Computed values

* ordered LaAuZn₂In₀.₅Ga₀.₅ in C222: SG4 unit cell volume 402.9 Å³, number of atoms in the cell 20, volume per atom 20.15 Å³
* In₂AsP in P4̄m2: PBEsol volume of the unit cell 108.5 Å³, number of formula units Z 1